DFT results

According to r²SCAN, Mn2 Zr1 (R$\bar{3}$m) has a N_4d(E$_F$) of Zr in states/(eV·Zr atom) of 0.81 and a N_3d(E$_F$) of Mn in states/(eV·Mn atom) of 0.55. At the RPA@PBEsol level, Al1 Mn1 Nb1 (P6$_3$/mmc) (no spin) (remark: doubtful: it includes the strain energy of another functional's geometry) shows an energy relative to the FM-initialized state of 375.5 meV per Mn atom. At the r2SCAN+rVV10 level, Cl12 Cs4 Sb1 Tl1 (I4$_1$/amd) shows an electron band mass of 0.86 m_0. At the r²SCAN level, InAl2P2As (I-4m2) shows a lowest zone-center optical phonon frequency (negative if imaginary) of 83.81 1/cm, an average lattice thermal conductivity at 300 K of 31.46 W/m·K, a lattice thermal conductivity κ$_⊥$ (normal to c) at 300 K of 36.64 W/m·K and an orientation-averaged phonon thermal conductivity at 300 K for isotopically pure material of 31.55 W/m·K. According to r²SCAN, Cu1 Hf1 In1 Zr1 (P4mm) has an absolute value of eQV_zz/h at the zirconium nucleus of 9.29 MHz, a highest ν$_{NQR}$(Zr) of 2.79 MHz, a copper electric field gradient (V$_{zz}$) of -0.08 ×10²¹ V/m², a Cu quadrupolar asymmetry parameter η$_Q$ of 0.00, an absolute value of eQV_zz/h at the copper nucleus of 0.413 MHz and a highest ν$_{NQR}$(Cu) of 0.207 MHz. According to r2SCAN+rVV10, S1 Se1 Ta1 (P$\bar{3}$m1) has a DOS at the Fermi level of 0.45 per eV per atom. At the SG4 level, ordered Hf$_2$Ge$_{0.5}$Si$_{0.5}$ (I422) shows a ΔH$_f$ of -0.81 eV/atom. At the r²SCAN level, Mg1 Pa1 Pt2 (Fm$\bar{3}$m) shows a net magnetic moment μ of 0.00 μ_B/atom. According to r²SCAN, As1 Li1 Se2 (P1) has an E_above_hull of 12 meV atom⁻¹, a cohesive energy of 3.00 eV/atom and a mass density of 4.43 g/cc. According to vdW-DF-C09, Ca2BiI (R-3m) has a calculated largest energy gap near the Fermi level of 1.311 eV and a calculated gap between the highest occupied and lowest unoccupied levels of 1.311 eV. At the MS0 level, NbMoW6 (Pmmm) (1 + 1 superlattice) shows a DOS within ~0.4 eV of E$_F$ of 0.442 states/eV per atom. According to r2SCAN+rVV10, Ag1 Ni1 Si2 Zr1 (I$\bar{4}$m2) has a ΔH$_f$ of -0.45 eV/atom. According to r2SCAN+rVV10 on a learned potential's paths, interstitial indium diffusion in ordered In$_{0.75}$Ga$_{0.25}$Sb (P$\bar{4}$3m) (ion charge: 3, path: the easiest) has a migration barrier of 0.69 eV. At the PBEsol level, Mg3Pt2In2 (R-3m) shows a bulk modulus B of 95 GPa. At the PET-OMAD-S (machine-learned potential) level, Cd2 Mg1 Te3 (P3m1) shows a ΔH$_f$ of -0.53 eV/atom. At the r²SCAN level, electron self-trapping in scheelite-type strontium molybdate(VI) (I4$_1$/a) shows a polaron stabilization energy of 0.76 eV, an energy level below the conduction band minimum of 1.76 eV, a lattice deformation energy of 1.00 eV and a migration barrier of 0.31 eV. According to r²SCAN, Al8 Ga1 Pd2 (C2/m) has a palladium electric field gradient (V$_{zz}$) of -3.62 ×10²¹ V/m², a Pd quadrupolar asymmetry parameter η$_Q$ of 0.27, an absolute value of eQV_zz/h at the palladium nucleus of 57.8 MHz, a highest ν$_{NQR}$(Pd) of 17.1 MHz, a gallium electric field gradient (V$_{zz}$) of -6.27 ×10²¹ V/m² and a Ga quadrupolar asymmetry parameter η$_Q$ of 0.72. At the r²SCAN level, Ni12Ga3Sn (P4/mmm) shows a net magnetic moment μ of 0.20 μ_B/atom. According to r²SCAN, Re2Ru3Os3Ir4 (Amm2) has a volume of 14.0 Å3/atom. At the PBEsol level, O4 Rb3 Re1 (Imm2) (-1.2% uniaxial strain along [001]) shows a volume of 21.6 Å3/atom. At the r²SCAN level, Au3 Ge1 (Pmmn) shows a volume of 18.6 Å3/atom. At the PBEsol level, Au₂TeS (Cmc2₁, no. 36) shows a lowest zone-center optical phonon frequency (negative if imaginary) of 22.95 1/cm. At the r2SCAN+rVV10 shifted to the HSE06 gap level, C$_{20}$H$_{40}$CuN$_6$O$_6$ (P$\bar{1}$) shows a refractive index at 589 nm nearly normal to the ac plane of 1.59, a 589 nm refractive index along an indicatrix axis inclined at 7° to a of 1.65 and a n(589 nm) at 29° from c of 1.66. According to derived from AMSET without the carriers' screening of phonons (r2SCAN's bands fitted to HSE06's, with spin-orbit coupling), and from the phonons' Boltzmann equation (r2SCAN+rVV10), Au1 Sb1 Te1 (C2/c) (temperature: 300) has a peak n-type ZT at 600 K with the lattice thermal conductivity scaled from 300 K of 2.59.